Simulation summary

HSE03 run on rhombohedral C5Ta4Ti [R-3m], vanadium incorporated on the Ta sublattice (site 2 of 2), substitution level 1/16 finished: near-Fermi-level density of states (DOS, window half-width ≈ 0.4 eV) = 0.274 states/eV per atom
WC run on monoclinic Au3Sb2 [P21/c], neutral Sb self-interstitial, 30-atom supercell (remark: doubtful: the cell, or its vacuum, may be too small for this result) finished: near-Fermi-level density of states (DOS, window half-width ≈ 0.4 eV) = 0.403 states/eV per atom
GGA-PBEsol run on cubic CdLa3O4 [Pm-3m] finished: near-Fermi-level density of states (DOS, window half-width ≈ 0.4 eV) = 0.359 states/eV per atom
DFT-LDA run on orthorhombic AlNi4Si3Y2 [C222], Bi incorporated on the Si sublattice (4-fold site), substitution level 1/9 finished: near-Fermi-level density of states (DOS, window half-width ≈ 0.4 eV) = 0.585 states/eV per atom
r²SCAN+D3(BJ) run on BaZnAg2Ga [I4mm] finished: near-Fermi-level density of states (DOS, window half-width ≈ 0.4 eV) = 0.493 states/eV per atom, energy relative to the composition-weighted average of BaZn3Ga and BaAg3Ga in their I4mm forms = 0.934 meV atom⁻¹
r²SCAN+SOC run on tetragonal In3Pd12Sn [P4/mmm], Hg incorporated on the In sublattice (site 1 of 2), substitution level 1/6 finished: near-Fermi-level density of states (DOS, window half-width ≈ 0.4 eV) = 0.701 states/eV per atom
r²SCAN run on tetragonal B2Mn2Y [I4/mmm], Al incorporated on the B sublattice, substitution level 1/10 finished: near-Fermi-level density of states (DOS, window half-width ≈ 0.4 eV) = 0.481 states/eV per atom, spin polarization near the Fermi level = -19.19 %, net magnetic moment of the simulation cell (spin only) = 21.38 μB, largest on-site spin moment = 2.321 μB
GAM run on Au2Ag3 [C2/m] (remark: doubtful: the k-mesh, or the interpolation on it, may be too coarse) finished: near-Fermi-level density of states (DOS, window half-width ≈ 0.4 eV) = 0.258 states/eV per atom
HISS run on orthorhombic AgAuInSn3 [Pmm2] finished: near-Fermi-level density of states (DOS, window half-width ≈ 0.4 eV) = 0.335 states/eV per atom, energy relative to the composition-weighted average of AuAgIn4 and AuAgSn4 in their P4/mmm forms = -3.619 meV atom⁻¹
GGA-PBEsol run on orthorhombic AsMo2P [Pmm2], superlattice, 2/2 stacking finished: near-Fermi-level density of states (DOS, window half-width ≈ 0.4 eV) = 0.445 states/eV per atom
r²SCAN run on AlC2Mo3 MAX phase, same cell size and shape as Mo3GaC2 finished: near-Fermi-level density of states (DOS, window half-width ≈ 0.4 eV) = 0.689 states/eV per atom, Hill-averaged shear modulus GH = 113.1 GPa, Young's modulus (Voigt–Reuss–Hill average) = 292.1 GPa, C11 = 366.9 GPa, C12 = 160.5 GPa, C13 = 165.6 GPa
rMS-RPBEl run on orthorhombic HfIn3Ti12 [Imm2], pressurized to 6 GPa finished: near-Fermi-level density of states (DOS, window half-width ≈ 0.4 eV) = 1.094 states/eV per atom
r²SCAN run on tetragonal Ni2P2U [I4/mmm], Cu incorporated on the Ni sublattice, substitution level 1/10 finished: near-Fermi-level density of states (DOS, window half-width ≈ 0.4 eV) = 0.771 states/eV per atom, spin polarization near the Fermi level = 28.74 %, net magnetic moment of the simulation cell (spin only) = 12.67 μB, largest on-site spin moment = 2.182 μB
GAM run on Au5Ag2 [P-1], neutral Au-on-Ag antisite, 28-atom cell finished: near-Fermi-level density of states (DOS, window half-width ≈ 0.4 eV) = 0.266 states/eV per atom
WC run on tetragonal AlCu2Nb [P4/mmm] finished: near-Fermi-level density of states (DOS, window half-width ≈ 0.4 eV) = 0.533 states/eV per atom
vdW-DF-cx run on 1T-VSe2 [P-3m1] finished: near-Fermi-level density of states (DOS, window half-width ≈ 0.4 eV) = 0.713 states/eV per atom, spin polarization near the Fermi level = 20.47 %, largest on-site spin moment = 0.738 μB